DFT results

Sn<sub>2</sub>Pd<sub>8</sub>Te (I4/mmm, #139) by r²SCAN → unscreened plasma energy of the conduction electrons 4.55 eV, lowest unscreened intraband plasma energy over electric-field directions 4.25 eV, plasmonic quality factor −ε<sub>1</sub>/ε<sub>2</sub> at 633 nm 0.53, α<sub>s</sub> (opaque sample) 36 %, T<sub>lum</sub> (film thickness 10 nm) 28 %, hyperbolic spectral bandwidth Δ(ħω) 0.00 eV
In<sub>5</sub>IrSc (P4/mmm, #123) by r²SCAN → unscreened plasma energy of the conduction electrons 4.63 eV, lowest unscreened intraband plasma energy over electric-field directions 3.95 eV, first (lowest) plasmon energy 12.57 eV, plasmonic quality factor −ε<sub>1</sub>/ε<sub>2</sub> at 633 nm 0.04, α<sub>s</sub> (opaque sample) 41 %, T<sub>lum</sub> (film thickness 10 nm) 22 %
GaAg<sub>2</sub>Mg (Fm-3m, #225) by r²SCAN → unscreened plasma energy of the conduction electrons 7.66 eV, first (lowest) plasmon energy 10.10 eV, α<sub>s</sub> (opaque sample) 30 %, T<sub>lum</sub> (film thickness 10 nm) 15 %, interband ε<sub>2</sub> averaged over 800–2500 nm 9.0
W3MnB4 (Pmm2) by r²SCAN → unscreened plasma energy of the conduction electrons 4.94 eV, lowest unscreened intraband plasma energy over electric-field directions 4.43 eV, plasmonic quality factor −ε<sub>1</sub>/ε<sub>2</sub> at 633 nm 0.03, α<sub>s</sub> (opaque sample) 39 %, T<sub>lum</sub> (film thickness 10 nm) 20 %, hyperbolic spectral bandwidth Δ(ħω) 0.00 eV
PtMoTa<sub>6</sub> (I4/mmm, #139) by r²SCAN → unscreened plasma energy of the conduction electrons 4.78 eV, lowest unscreened intraband plasma energy over electric-field directions 4.02 eV, first (lowest) plasmon energy 22.98 eV, plasmonic quality factor −ε<sub>1</sub>/ε<sub>2</sub> at 633 nm 0.10, α<sub>s</sub> (opaque sample) 36 %, T<sub>lum</sub> (film thickness 10 nm) 18 %
Y6Si2SeS3 (C2/m) by r²SCAN → unscreened plasma energy of the conduction electrons 3.89 eV, lowest unscreened intraband plasma energy over electric-field directions 3.56 eV, first (lowest) plasmon energy 16.70 eV, α<sub>s</sub> (opaque sample) 60 %, T<sub>lum</sub> (film thickness 10 nm) 49 %, hyperbolic spectral bandwidth Δ(ħω) 0.00 eV
Sn<sub>4</sub>Cu<sub>3</sub> (R-3m, #166) by r²SCAN → unscreened plasma energy of the conduction electrons 7.36 eV, lowest unscreened intraband plasma energy over electric-field directions 7.03 eV, first (lowest) plasmon energy 14.00 eV, plasmonic quality factor −ε<sub>1</sub>/ε<sub>2</sub> at 633 nm 1.0, α<sub>s</sub> (opaque sample) 21 %, T<sub>lum</sub> (film thickness 10 nm) 16 %
RhVGe (P4/nmm, #129) by r²SCAN → unscreened plasma energy of the conduction electrons 1.83 eV, lowest unscreened intraband plasma energy over electric-field directions 1.78 eV, first (lowest) plasmon energy 19.68 eV, α<sub>s</sub> (opaque sample) 43 %, T<sub>lum</sub> (film thickness 10 nm) 16 %, hyperbolic spectral bandwidth Δ(ħω) 0.00 eV
AlZn<sub>3</sub>Cu<sub>4</sub>La<sub>2</sub> (P-4m2, #115) by r²SCAN → unscreened plasma energy of the conduction electrons 3.84 eV, lowest unscreened intraband plasma energy over electric-field directions 3.09 eV, first (lowest) plasmon energy 12.33 eV, plasmonic quality factor −ε<sub>1</sub>/ε<sub>2</sub> at 633 nm 0.92, α<sub>s</sub> (opaque sample) 31 %, T<sub>lum</sub> (film thickness 10 nm) 32 %
CuCaSrSi<sub>3</sub> (Fmmm, #69) by r²SCAN → unscreened plasma energy of the conduction electrons 1.82 eV, lowest unscreened intraband plasma energy over electric-field directions 1.41 eV, first (lowest) plasmon energy 13.54 eV, α<sub>s</sub> (opaque sample) 59 %, T<sub>lum</sub> (film thickness 10 nm) 31 %, hyperbolic spectral bandwidth Δ(ħω) 0.00 eV
AuPd<sub>2</sub>W (P4/mmm, #123) by r²SCAN → unscreened plasma energy of the conduction electrons 6.39 eV, lowest unscreened intraband plasma energy over electric-field directions 5.18 eV, plasmonic quality factor −ε<sub>1</sub>/ε<sub>2</sub> at 633 nm 0.35, α<sub>s</sub> (opaque sample) 35 %, T<sub>lum</sub> (film thickness 10 nm) 24 %, hyperbolic spectral bandwidth Δ(ħω) 0.00 eV
GaCu<sub>2</sub>YGe (P4/nmm, #129) by r²SCAN → unscreened plasma energy of the conduction electrons 5.49 eV, lowest unscreened intraband plasma energy over electric-field directions 5.20 eV, first (lowest) plasmon energy 14.90 eV, α<sub>s</sub> (opaque sample) 40 %, T<sub>lum</sub> (film thickness 10 nm) 32 %, hyperbolic spectral bandwidth Δ(ħω) 0.00 eV
Sn<sub>2</sub>PtSrSi (I4mm, #107) by r²SCAN → unscreened plasma energy of the conduction electrons 4.13 eV, lowest unscreened intraband plasma energy over electric-field directions 4.01 eV, first (lowest) plasmon energy 13.30 eV, α<sub>s</sub> (opaque sample) 42 %, T<sub>lum</sub> (film thickness 10 nm) 21 %, hyperbolic spectral bandwidth Δ(ħω) 0.00 eV
Sr3Ni4Ga4 (I-43m) by r²SCAN → unscreened plasma energy of the conduction electrons 2.61 eV, first (lowest) plasmon energy 12.62 eV, plasmonic quality factor −ε<sub>1</sub>/ε<sub>2</sub> at 633 nm 0.06, α<sub>s</sub> (opaque sample) 42 %, T<sub>lum</sub> (film thickness 10 nm) 32 %, interband ε<sub>2</sub> averaged over 800–2500 nm 43
BiPd<sub>3</sub>As (Immm, #71) by r²SCAN → unscreened plasma energy of the conduction electrons 4.30 eV, lowest unscreened intraband plasma energy over electric-field directions 4.02 eV, first (lowest) plasmon energy 16.34 eV, plasmonic quality factor −ε<sub>1</sub>/ε<sub>2</sub> at 633 nm 0.42, α<sub>s</sub> (opaque sample) 35 %, T<sub>lum</sub> (film thickness 10 nm) 27 %
Zn<sub>2</sub>MgSc (Fm-3m, #225) by r²SCAN → unscreened plasma energy of the conduction electrons 5.65 eV, first (lowest) plasmon energy 13.01 eV, plasmonic quality factor −ε<sub>1</sub>/ε<sub>2</sub> at 633 nm 0.22, α<sub>s</sub> (opaque sample) 41 %, T<sub>lum</sub> (film thickness 10 nm) 36 %, interband ε<sub>2</sub> averaged over 800–2500 nm 23